{"formula": "tetragonal LiCu2TaSe4", "sg": "P-42m, #111", "xc": "ensemble Monte Carlo (on r2SCAN's valleys corrected by HSE06)", "v_drift (electrons, F = 100 kV/cm) [10⁷ cm/s]": 0.50}